At the SevenNet-0 (machine-learned potential) level, half-Heusler PdScSb shows a volume of the unit cell (12 atoms) of 258.5 Å³. According to PBEsol, SrAuP [Immm] has a conventional cell volume (12 atoms) of 269.9 Å³. At the r²SCAN level, LaY2Si6 [P6/mmm] shows a volume of the unit cell (9 atoms) of 179.6 Å³ and a volume per atom of 19.96 Å³. According to PET-MAD-S 1.6 (machine-learned potential), SnInSr [P6₃/mmc, #194] has a unit-cell volume (12 atoms) of 378.8 Å³. At the PBEsol level, PbSiGe₂ [P4̄m2, #115] shows a conventional cell volume of 103.4 Å³, a number of formula units Z of 1 and a volume per atom of 25.84 Å³. According to rigid-ion Morse (force field), TiZrSr₂O₆ [P4/mbm, #127] has a unit-cell volume of 262.2 Å³ and a number of formula units Z of 2. At the PET-OMat-S (machine-learned potential) level, TlRbCl₃ [Fm3̄m, #225] shows a unit-cell volume (Z = 8) of 1426 Å³ and a volume per atom of 35.64 Å³. According to HSE06+D3, HfGe₂N₄ [R3̄m, #166] has a conventional cell volume (hexagonal axes, 21 atoms) of 242.1 Å³ and a volume per atom of 11.53 Å³. According to r²SCAN, Al₈Zn₉La₂ [R3̄m, #166] has a unit cell volume (hexagonal axes) of 980.4 Å³, a number of formula units Z of 3 and a volume per atom of 17.20 Å³. According to PBEsol, BaLaRu2O6 [P4/mmm] (remark: doubtful) has a cell volume V of 123.4 Å³ and a number of atoms in the cell of 10. According to r2SCAN+rVV10, Sc₅Te₄Se₄ [C2/m, #12] has a cell volume V of 689.5 Å³ and a number of atoms in the cell of 26. According to r2SCAN+U, Mo2P2O7 [C2/m] has a volume of the unit cell (Z = 2) of 300.7 Å³. According to r2SCAN+rVV10, K₂TeSe₂ [Cmc2₁, #36] has a conventional cell volume (20 atoms) of 626.0 Å³ and a volume per atom of 31.30 Å³. According to r²SCAN, MoTi₂Si₆ [C222, #21] has a conventional cell volume (Z = 2) of 246.8 Å³ and a volume per atom of 13.71 Å³. According to r²SCAN, LiB₅C₂₇N₄ [Pmm2, #25] has a unit-cell volume (37 atoms) of 351.9 Å³. At the PBE level, InGaP2 [Amm2] shows a unit cell volume of 769.4 Å³ and a number of formula units Z of 8.